Computed values

Crystal	Symmetry	System	Theory	Remark	Average electron effective mass [m₀]
Ti₃Ba₃O₈	P1̄	-	r2SCAN+U	-	1.30
V₂BiEuO₈	I4̄m2	-	DFT (r2SCAN)	-	44.00
Zn₂NI	Pnma	-	DFT (r2SCAN)	-	0.21
CrK₂H₅	P4/mmm	-	DFT (r2SCAN)	-	0.96
YCeBr₆	C2/m	-	r2SCAN+rVV10	-	13.00
LT-PtTiGe	-	+1.5% uniaxial strain along [110]	rSCAN	doubtful	0.56
PuAg₂K₂S₄	C2/m	-	DFT (r2SCAN)	-	7.10
C₄H₁₀N₄Se₂	P1̄	at 4 GPa	rVV10	-	1.94
Sb2OSTe	C2/m	-	rev-vdW-DF2	-	0.22
In₄PbBaO₈	Pm	-	DFT (r2SCAN)	doubtful	0.54
MgTa2Co3Sb3	Cc	-	DFT (r2SCAN)	-	1.50
spinel iron thioindate	-	-	DFT (r2SCAN)	-	1.40